First-principles data

When BaIrIn2 (Cmcm) is calculated with r²SCAN, the hyperbolic window width is 0.00 eV and the mean imaginary dielectric constant ε₂ due to interband transitions at wavelengths of 800 to 2500 nm is 30.

When Y3AuIn2 (P4/mmm, No. 123) is calculated with r²SCAN, the hyperbolic window width is 0.00 eV and the mean imaginary dielectric constant ε₂ due to interband transitions at wavelengths of 800 to 2500 nm is 27.

When Ni7In2GaAs2 (C2/m, No. 12) is calculated with r²SCAN, the hyperbolic window width is 0.00 eV and the mean imaginary dielectric constant ε₂ due to interband transitions at wavelengths of 800 to 2500 nm is 59.

We ran r²SCAN on RhPt2Zn3 (P4/mmm, No. 123) and found that its hyperbolic window width is 0.00 eV and its mean imaginary dielectric constant ε₂ due to interband transitions at wavelengths of 800 to 2500 nm is 33.

We ran r²SCAN on NiPd2As2 (Ibam, No. 72) and found that its hyperbolic window width is 0.00 eV and its mean imaginary dielectric constant ε₂ due to interband transitions at wavelengths of 800 to 2500 nm is 38.

When Sc2Zn (Pnma, No. 62) is calculated with r²SCAN, the hyperbolic window width is 0.00 eV and the mean imaginary dielectric constant ε₂ due to interband transitions at wavelengths of 800 to 2500 nm is 39.

We ran r²SCAN on La3Cu4Au2 (C2/m, No. 12) and found that its hyperbolic window width is 0.00 eV and its mean imaginary dielectric constant ε₂ due to interband transitions at wavelengths of 800 to 2500 nm is 42.

We ran r²SCAN on CaMgZn (P21/c) and found that its hyperbolic window width is 0.00 eV and its mean imaginary dielectric constant ε₂ due to interband transitions at wavelengths of 800 to 2500 nm is 47.

We ran r²SCAN on Ca2RhAgC (P4/mmm, No. 123) and found that its hyperbolic window width is 0.00 eV and its mean imaginary dielectric constant ε₂ due to interband transitions at wavelengths of 800 to 2500 nm is 18.

When Sr2Pt3Zn4Sn (P-4m2, No. 115) is calculated with r²SCAN, the hyperbolic window width is 0.00 eV and the mean imaginary dielectric constant ε₂ due to interband transitions at wavelengths of 800 to 2500 nm is 35.

When Sc2AgAl9 (P4/mmm, No. 123) is calculated with r²SCAN, the hyperbolic window width is 0.00 eV and the mean imaginary dielectric constant ε₂ due to interband transitions at wavelengths of 800 to 2500 nm is 50.

We ran r²SCAN on LaFeNi4 (P-6m2, No. 187) and found that its hyperbolic window width is 0.00 eV and its mean imaginary dielectric constant ε₂ due to interband transitions at wavelengths of 800 to 2500 nm is 45.

When MgNi2Al9 (I41/amd, No. 141) is calculated with r²SCAN, the hyperbolic window width is 0.00 eV and the mean imaginary dielectric constant ε₂ due to interband transitions at wavelengths of 800 to 2500 nm is 88.

When Sr3BiS4 (I4/mmm) is calculated with r2SCAN+rVV10, the hyperbolic window width is 1.87 eV and the mean imaginary dielectric constant ε₂ due to interband transitions at wavelengths of 800 to 2500 nm is 0.32.

When SrLaMg10 (Pmmm) is calculated with r²SCAN, the hyperbolic window width is 0.00 eV and the mean imaginary dielectric constant ε₂ due to interband transitions at wavelengths of 800 to 2500 nm is 42.

When La3ZnN (P4/mbm, No. 127) is calculated with r2SCAN+rVV10, the hyperbolic window width is 0.00 eV and the mean imaginary dielectric constant ε₂ due to interband transitions at wavelengths of 800 to 2500 nm is 30.